According to r²SCAN shifted to the HSE06 gap, TlNbV2O8 (space group Pnma) has a long-wavelength limit of the optical refractive index n∞ of 2.18, an optical permittivity ε_opt of 4.75, a real refractive index (589 nm) of 2.28, an optical anisotropy Δn in the long-wavelength limit of 0.040, an optical birefringence at 589 nm of 0.036 and an Abbe number (νd) of 16.